monoclinic Li2Mn3Na5Se10 (space group C2/m, no. 12) / r²SCAN / conventional cell volume 844.0 Å³ / number of atoms in the cell 40
monoclinic HgS4Sb2 (space group C2/m, no. 12) / rVV10 / unit-cell volume 723.4 Å³ / number of atoms in the cell 28
B20 cobalt monogermanide (space group P213, no. 198) / PW91 / unit cell volume 99.13 Å³ / number of formula units Z 4 / volume per atom 12.39 Å³
rhombohedral GaInN2 (space group R-3m, no. 166) / PW91 / cell volume V (hexagonal axes, 12 atoms) 136.0 Å³
CoRhGe2 (space group P21/m) / r²SCAN / cell volume V 113.2 Å³ / number of atoms in the cell 8 / volume per atom 14.15 Å³
hexagonal La6O12TiV (space group P-62m, no. 189) / r²SCAN / conventional cell volume 404.2 Å³ / number of formula units Z 1
CNb2S MAX phase / MACE-MPA-0 (machine-learned potential) / unit-cell volume 111.2 Å³ / number of atoms in the cell 8
Ga3SbN2 (space group Cmc21) / PET-OMAD-S (machine-learned potential) / unit cell volume (24 atoms) 372.2 Å³